First-principles data

Calculations on BeCo [Pm3̄m, #221] with DFT (r2SCAN) yield a D_calc of 6.62 g/cm^3, an E_coh of 4.44 eV/atom and a DOS at the Fermi level of 0.848 per eV per atom. Experimentally, it has a density of 6.307 g/cm³ (X-ray density). Calculations on Ba3Ca3InBi2 [P-62m] with DFT-PBE yield a D_calc of 5.00 g/cm^3, an E_hull (compound itself excluded from the hull) of -17 meV/atom, an E_coh of 2.79 eV/atom and a DOS at the Fermi level of 0.87 per eV per atom. Calculations on IrOsCo [Ama2, #40] with DFT (r2SCAN) yield a D_calc of 18.80 g/cm^3, an E_hull (compound itself excluded from the hull) of 80 meV/atom, an E_coh of 6.58 eV/atom and a DOS at the Fermi level of 0.84 per eV per atom. With r2SCAN+rVV10, we obtain for SrBa₂BN₃ [P4mm, #99] a D_calc of 4.98 g/cm^3, an E_hull (compound itself excluded from the hull) of 33 meV/atom and an E_coh of 4.93 eV/atom. With DFT (r2SCAN), we obtain for TiCsI₃ [P6₃/mmc, #194] a D_calc of 4.56 g/cm^3 and an E_coh of 3.14 eV/atom. With DFT (r2SCAN), we obtain for InCu₂Gd₂ [P4/mbm, #127] a D_calc of 8.56 g/cm^3, an E_hull (compound itself excluded from the hull) of -22 meV/atom, an E_coh of 4.03 eV/atom and a DOS at the Fermi level of 0.48 per eV per atom. With DFT (r2SCAN), we obtain for BiNbO4 [I41/a] a D_calc of 7.56 g/cm^3, an E_hull (compound itself excluded from the hull) of 25 meV/atom and an E_coh of 5.63 eV/atom. As measured, BiNbO4 (phase not stated) has a density of 7.297 g/cm³ (from XRD lattice parameters). With r2SCAN+U, we obtain for MoAl₃O₆ [R3, #146] a D_calc of 4.82 g/cm^3 and an E_hull (compound itself excluded from the hull) of 72 meV/atom.